At the BLYP+D3(BJ) level, a free-standing 2D crystal of aluminum monoselenide (space group P6$_3$mc) (layer count 2) shows a surface electron affinity of 3.39 eV.
According to r²SCAN, BaPd$_2$H$_4$ (space group I4$_1$/a) has a unscreened plasma energy of free electrons of 2.47 eV, a least unscreened plasma energy over polarisations of 2.19 eV, a lowest plasmon of 19.98 eV, a plasmonic quality −ε1/ε2 at 633 nm of 0.21, a sunlight absorbed by an opaque piece of 55 % and a daylight through a 10 nm film of 58 %.
According to vdW-DF-cx, Si substituting for P (site 2 of 2) in Al7P2As3Sb2 (space group R3m) (1 in 8) (remark: doubtful: the moment doesn't fit the electron count, so bands are partly filled on this k-mesh) has a calculated widest gap near the Fermi level of 0.385 eV and a calculated gap between filled and empty levels of 0.000 eV.
According to r²SCAN, BaPt4Au8 (space group I4/mmm) has a states at Fermi level with spin-orbit coupling of 0.48 per eV per atom.
According to LDA, Y$_2$RuIn$_3$ (space group P6$_3$/mmc) has a density of states within about 0.4 eV of the Fermi level of 0.606 states/eV per atom.
According to r²SCAN, Hf$_7$Co$_3$ (space group P6$_3$mc) has a states at the Fermi level per eV per atom of its element (Hf 5d) of 0.85 and a states at the Fermi level per eV per atom of its element (Co 3d) of 0.58.
At the HSE06 level, Ba$_2$PtNi$_3$ (space group R$\bar{3}$m) (+2% strain along the [0001] axis, no transverse cell relaxation) shows a calculated band gap of 0.00 eV.
According to r²SCAN, Sc5Rh6Al (space group Immm) has an elastic constant (C11) of 248 GPa, an elastic constant (C12) of 106 GPa, an elastic constant (C13) of 123 GPa, an elastic constant (C22) of 262 GPa, an elastic constant (C23) of 105 GPa and an elastic constant (C33) of 250 GPa.
According to r²SCAN, CuBSe2 (space group C2/m) has a permittivity at 633 nm (ε1) of -0.57 and a permittivity at 633 nm (ε2) of 5.2.
According to r²SCAN, TaFe$_2$Zn (space group Fm$\bar{3}$m) has a net magnetic moment of 0.00 μB/atom.
According to SevenNet-0 (machine-learned potential), CoCuAl$_2$ (space group Fm$\bar{3}$m) has a formation energy of -0.41 eV/atom.
According to r²SCAN, TiNb3WOsB4 (space group Pm) has a calculated band gap of 0.00 eV.
According to r²SCAN, La4IrSi3 (space group Pmm2) has a calculated band gap with spin-orbit coupling of 0.00 eV.
At the r²SCAN level, TaCoNi$_6$ (space group P4/mmm) shows a states at Fermi level with spin-orbit coupling of 0.74 per eV per atom and a cohesive energy with spin-orbit coupling of 5.07 eV/atom.
At the HSE06+D3 level, ZnAlNOF$_6$ (space group Pnma) shows a calculated least direct gap of 4.35 eV, a density of 3.25 g/cm³ and an energy above competing phases of -2 meV/atom.
According to r²SCAN, Y4Ir3Ga (space group Pmm2) has an absorption of a small sphere in water (400 to 700 nm) of 15 μm²/μm³ and an absorption of a small sphere in water (700 to 1350 nm) of 4.2 μm²/μm³.
According to LDA, the Y$_{\mathrm{Sc}}$ defect in LaScZn$_4$ (space group F$\bar{4}$3m) (1 in every 4 substituted) has a density of states within about 0.4 eV of the Fermi level of 0.701 states/eV per atom.
According to r²SCAN, Hf$_2$Zr$_2$Ti$_3$ (space group C2/m) has a field gradient Vzz (Hf) of 10.0 ×10²¹ V/m², a field gradient's asymmetry (Hf) of 0.31, a quadrupole coupling size (Hf) of 818 MHz, a highest NQR line (Hf) of 174 MHz, a field gradient Vzz (Zr) of 4.35 ×10²¹ V/m² and a field gradient's asymmetry (Zr) of 0.53.
At the HSE12 level, ScIr2Ga (space group Fm-3m) shows a calculated band gap of 0.00 eV.
According to r²SCAN, the (01$\bar{1}$) surface of Ca$_2$ScTaO$_6$ (space group P$\bar{1}$) has a surface energy of 1.42 J/m2.
At the r²SCAN level, KPr$_2$TaO$_6$ (space group C2/m) shows a field gradient Vzz (K) of 2.23 ×10²¹ V/m², a field gradient's asymmetry (K) of 0.59, a quadrupole coupling size (K) of 3.26 MHz, a highest NQR line (K) of 1.72 MHz, a field gradient Vzz (Ta) of 22.5 ×10²¹ V/m² and a field gradient's asymmetry (Ta) of 0.08.
At the r2SCAN+rVV10 level, CaEuSe$_2$ (space group R$\bar{3}$m) shows a nearest neighbours (Ca–Se) of 2.97 Å and a nearest neighbours (Eu–Se) of 3.03 Å.
According to r2SCAN+rVV10, amorphous silicon calcium oxynitride (Si$_{0.88}$Ca$_{0.12}$O$_{0.734}$N$_{0.764}$) (remark: a learned potential made the glass) has a harmonic heat capacity (100 K) of 0.219 J/(g K), a harmonic heat capacity (150 K) of 0.369 J/(g K), a harmonic heat capacity (200 K) of 0.501 J/(g K), a harmonic heat capacity (250 K) of 0.613 J/(g K), a harmonic heat capacity (300 K) of 0.707 J/(g K) and a harmonic heat capacity (400 K) of 0.849 J/(g K).
At the r²SCAN level, BiHfIrO$_6$ (space group P$\bar{3}$1c) (temperature: 300 K) shows a frequency below which heat is carried in 100 nm grains (50%) of 49 cm-1 and a frequency below which heat is carried in 100 nm grains (90%) of 279 cm-1.